When Mg2Ge(111) [Fm-3m] deposited on Sb2S3(100) [Pnma] is calculated with r2SCAN+rVV10 with HSE06 band edges, the VBM of the film relative to the substrate is 1.61 eV and the CBM of the film relative to the substrate is 0.244 eV.